compound, space group, case, functional, Tc from the isotropic Eliashberg equations using r2SCAN with any SOC correction applied [K], "superconducting transition temperature from anisotropic Eliashberg theory in r2SCAN, including any correction for spin-orbit coupling [K]", "λep (r2SCAN, with any SOC correction)", "r2SCAN logarithmically averaged phonon energy ħω_log, with the spin-orbit coupling correction if any [meV]", "linear specific heat coefficient γel (r2SCAN, incl. any SOC correction) [mJ/(mol K²)]", London magnetic penetration depth of the defect-free crystal (r2SCAN plus any SOC correction) [nm]
Lu4Mo5Re3, R-3m, spin-orbit: if heavy, "Eliashberg theory (on r2SCAN's linear response, with PBEsol's spin-orbit correction)", 0.3, 0.4, 0.40, 15.3, 27.23, 52